{"formula": "Rh₂CaO₄", "sg": "Pnma", "case": "temperature: 300, grain: 20", "xc": "DFT (PBEsol)", "κL in the highest-conductivity direction (BTE, PBEsol, 300 K) [W m-1 K-1]": 15.51, "average lattice thermal conductivity of the isotopically pure crystal at 300 K (BTE, PBEsol) [W m-1 K-1]": 9.30, "relative contribution of four-phonon processes to the scattering of heat-carrying modes at 300 K, from the Boltzmann transport equation with the PBEsol functional [%]": 24.0, "Λ50 (PBEsol phonon BTE, 300 K) [nm]": 43.3, "PBEsol lattice thermal conductivity κa at T = 300 K from the Peierls–Boltzmann equation [W m-1 K-1]": 5.16, "lattice thermal conductivity along the b axis at 300 K from the Boltzmann transport equation with PBEsol [W m-1 K-1]": 15.51}